Simulation summary

crystal	space group	theory	B_Reuss at room temperature at the r2SCAN+U level [GPa]
BaCu₃O₄	Cmmm	r2SCAN+U, Reuss's bound at 300 K	61.6